Computed values

When dicadmium stannate in Pbam is calculated with derived from HSE06, and from the study of self-trapping (r2SCAN+rVV10, with the carrier's self-interaction removed), with any spin-orbit correction, the computed bandgap with any SOC correction, minus the depth of the hole polaron level is 1.58 eV.
When CuGeF<sub>4</sub> in C2/c (at 3 GPa) is calculated with HSE06 hybrid DFT, the net spin moment is 0.17 μB/atom.
When GaVO<sub>3</sub> in P6<sub>3</sub>/mmc is calculated with r2SCAN+U (remark: the magnetic order is undecided), the maximum local magnetic moment is 1.62 μ_B, the net magnetization is 0.45 T and the energy by which FM order is favored over the best competing order is 0.0 meV per magnetic atom.
When SrRhIrB<sub>2</sub> in I-4m2 is calculated with r2SCAN meta-GGA, the free-carrier plasma energy without interband screening is 1.93 eV, the smallest eigenvalue of the unscreened plasma frequency tensor is 1.56 eV, the position of the lowest plasmon resonance is 14.30 eV, the absorptance averaged over the solar spectrum in the opaque limit is 57 %, the luminous transmittance of a 10 nm thick film is 40 % and the hyperbolic spectral bandwidth Δ(ħω) is 0.00 eV.
We ran r2SCAN meta-GGA on SmAg2Si2 in I4/mmm and found that its ΔH<sub>f</sub> is -0.46 eV atom⁻¹.
We ran HISS on ZrRu<sub>2</sub>Sn in Fm-3m ((001) plane strained biaxially by -1%) and found that its lowest Γ-point phonon frequency excluding acoustic modes (imaginary reported as negative) is 196.0 cm-1.
When electrons in the conduction band of PbTaF<sub>7</sub> in P2<sub>1</sub>/m is calculated with r2SCAN + spin-orbit coupling, the thermopower S with 1e+18 carriers/cm³ at room temperature is -622 μV K⁻¹, the thermopower S with 1e+19 carriers/cm³ at room temperature is -425 μV K⁻¹, the thermopower S with 1e+20 carriers/cm³ at room temperature is -233 μV K⁻¹ and the thermopower S with 1e+21 carriers/cm³ at room temperature is -78 μV K⁻¹.
When cubic nickel diselenide is calculated with r2SCAN meta-GGA (remark: without LO-TO splitting), the maximum zone-center phonon frequency (no LO-TO splitting) is 266 cm-1.
When the Ba<sub>3</sub>Sr<sub>4</sub> (101) surface in I4/mmm (14.2 Å thin film) is calculated with PET-MAD-S 1.6 (machine-learned potential), the surface energy γ is 0.38 J m-2.
When Hf(0001) on HfO2(100) (polar orthorhombic hafnia structure) is calculated with r2SCAN+rVV10, the interfacial separation is 1.41 Å.
We ran the study of doping limits (r2SCAN, against HSE06's band edges) on Ga<sub>3</sub>AlP<sub>4</sub> in I-42m and found that its CBM energy minus n-type Fermi-level pinning energy is -0.321 eV and its p-type Fermi level limit above E<sub>v</sub> is -0.39 eV.
We ran r2SCAN meta-GGA on FeCo<sub>2</sub>Pt<sub>3</sub> in Cmmm and found that its net spin moment is 1.42 μB/atom.
We ran r2SCAN meta-GGA on LaScAl<sub>6</sub> in P-6m2 and found that its lightness (L*) is 84, its a* is -2, its yellowness (b*) is 1 and its colour coordinate C* (CIELAB) is 2.
When SrVO3 in P21/m is calculated with r2SCAN+U, the energy above the convex hull is 24 meV per atom and the volumetric mass density is 4.09 g/cc.
When AuAsP<sub>2</sub>O<sub>8</sub> in C2/m is calculated with r2SCAN shifted to the HSE06 gap, the direct-transition absorption onset at α = 1 × 10⁴ cm⁻¹ is 3.28 eV, the computed E<sub>onset</sub> − E<sub>g</sub> is 0.26 eV, the direct-transition absorption onset at α = 10 × 10⁴ cm⁻¹ is 5.89 eV, the coefficient of direct absorption for 589 nm light is 0.00 per μm and the ideal solar cell efficiency for a 0.5 μm thick absorber with direct absorption only is 2.2 %.
When C<sub>12</sub>H<sub>12</sub>AgCuN<sub>3</sub>O<sub>7</sub> in P-1 is calculated with r2SCAN+rVV10, the net magnetization is 0.032 T.
We ran r2SCAN meta-GGA on LiY<sub>6</sub>S<sub>8</sub> in Fm-3m and found that its modulus of elasticity in shear is 53 GPa and its Young's modulus of elasticity is 132 GPa.
When KNa(O<sub>2</sub>)<sub>3</sub> in P-1 is calculated with r2SCAN meta-GGA, the electron effective mass at 2° from [1−10] is 1.9 m_e, the electron effective mass at 8° from [110] is 16 m_e and the electron effective mass along a direction 6° from the reciprocal axis c* is 31 m_e.
When Zr<sub>4</sub>CoIr in I422 is calculated with r2SCAN meta-GGA, the largest sphere-integrated spin magnetic moment is 0.93 μ_B.
We ran r2SCAN+rVV10 on aluminium monosulfide in C2/m and found that its Al 3p PDOS per atom integrated over occupied states is 1.7, its S 3p PDOS per atom integrated over occupied states is 4.7 and its S 3p-band center vs. VBM (occupied states) is -4.10 eV.
When Ca<sub>3</sub>Sc<sub>3</sub>Ge<sub>2</sub>TaO<sub>14</sub> in P321 (at the lattice parameters of Ca<sub>3</sub>Sc<sub>3</sub>Si<sub>2</sub>TaO<sub>14</sub>) is calculated with HSE06 hybrid DFT, the mean distance to the closest neighbouring atom is 1.923 Å and the average of the 4 shortest interatomic distances from the Ge site is 1.749 Å.
When argentous fluoride in Pmmn is calculated with r2SCAN meta-GGA, the interband ε<sub>2</sub> at 0.5 eV is 0.04, the interband ε<sub>2</sub> at 0.75 eV is 0.02, the interband ε<sub>2</sub> at 1 eV is 0.01, the interband ε<sub>2</sub> at 1.25 eV is 0.07, the interband ε<sub>2</sub> at 1.5 eV is 0.67 and the interband ε<sub>2</sub> at 2 eV is 1.6.
When the cubic LaN (100)/tetragonal Cu<sub>2</sub>CdSiTe<sub>4</sub> (001) heterojunction is calculated with r2SCAN+rVV10 with HSE06 band edges, the hole barrier from the film into the substrate is -0.39 eV and the electron barrier from the substrate into the film is -0.89 eV.
We ran r2SCAN+rVV10 on the (001) surface of NaZnMoO4(OH) in Pnma and found that its surface energy γ is 0.63 J m-2.